First-principles data

Calculations on Sr3Sc2O6 [R-3c] with r²SCAN+rVV10 yield a volume of the conventional unit cell (hexagonal axes) of 929.3 Å³, a number of atoms in the cell of 66 and a volume per atom of 14.08 Å³.

Calculations on PtCu3 [Pm-3m] with PBE yield a conventional cell volume of 51.96 Å³ and a number of atoms in the cell of 4.